Within r2SCAN+rVV10, β-ZrNBr is found to have a pressure coefficient of the band gap dE_g/dP of -38.7 meV/GPa, a calculated band-gap deformation potential dE_g/d ln V of 1.58 eV, a calculated hydrostatic deformation potential of the lowest direct gap (dE/d ln V) of -0.46 eV and an incompressibility K of 40.8 GPa.